1. CsAcMgS₃ (space group P2₁/m): r2SCAN+rVV10 calculated band gap 3.39 eV
2. zinc metavanadate (space group Pbcn), molybdenum replacing vanadium: r2SCAN with HSE06 band edges (remark: further charges may be stable) zero phonon line (hole capture at charge 0) 2.70 eV, relaxation energy (hole capture at charge 0) 0.78 eV, mean phonon energy (hole capture at charge 0) 79 meV, emission peak if radiative (hole capture at charge 0) 1.92 eV
3. NbTe₂ (101̄)/Dy₂O₃ (110) interface: r2SCAN+rVV10 with HSE06 band edges (remark: this method failed a lab check: a barrier's change between two metals on one substrate; 4f levels left out) electron barrier 3.37 eV, hole barrier 2.12 eV
4. MgTi₂C (space group R3m): rev-vdW-DF2 calculated band gap 0.00 eV
5. Sc₃Zn₂ (space group P4/mmm): r2SCAN mean Bader basin volume (Sc) 15.4 Å³, mean Bader basin volume (Zn) 25.6 Å³
6. calcium metagermanate wollastonite(0 1 1̄) surface, O-terminated, with 2 O beneath: r2SCAN filled surface states above valence top 1.41 eV, empty surface states below conduction bottom 0.41 eV, tensile surface stress averaged over directions 0.8 N/m
7. FeCuAlGe (space group F-43m): PBEsol volume 12.3 Å³ per atom
8. HI8 (space group P-1): r2SCAN+rVV10 volume 38.7 Å³ per atom
9. CsNdS₂ (space group P6₃/mmc), -3% (0001) biaxial strain: r2SCAN largest spin moment on one atom 2.998 μB, energy relative to the unstrained cell 15.47 meV/atom, mean in-plane stress, positive in tension -2.744 GPa
10. TaIr₅ (space group Cmmm), +1.5% (001) biaxial strain: mBEEF volume 14.3 Å³ per atom
11. KH₂PO₃Se (space group Cm), strained +3.6% in shear between [100] and [010]: r2SCAN electron effective mass 0.44 electron masses
12. HfZrAg₃ (space group P4/nmm): r2SCAN mean Bader charge (Hf) 0.83 e, mean Bader charge (Zr) 1.47 e, mean Bader charge (Ag) -0.75 e
13. NaSrRhF₆ (space group P312): PET-MAD-S 1.6 (machine-learned potential) lowest optical phonon at the zone centre (negative if imaginary) 50.23 cm⁻¹
14. La₂Pd₄Sn₃Sb (space group P4̄m2): r2SCAN formation energy -0.87 eV per atom
15. Zr₅Ti (space group Amm2): r2SCAN mean Bader basin volume (Zr) 23.3 Å³, mean Bader basin volume (Ti) 18.2 Å³
16. CuCdBeGaTe₄ (space group I4̄): r2SCAN+rVV10 magnetic moment 0.00 μB per atom